With PET-MAD-S 1.6+D3(BJ) (machine-learned potential), we obtain for ScHI2 in Cmcm a volume of the conventional unit cell (Z = 4) of 375.4 Å³.
Calculations on Hf3Ti2Rh3 in Immm with r2SCAN yield a unit cell volume of 274.6 Å³ and a number of formula units Z of 2.
With PET-MAD-S 1.6 (machine-learned potential), we obtain for orthorhombic HfMoTiN3 in Imm2 a unit cell volume (Z = 2) of 125.6 Å³.
Calculations on tetragonal NaIF in I4/mmm with SevenNet-0 (machine-learned potential) yield a unit cell volume of 280.0 Å³ and a number of formula units Z of 4.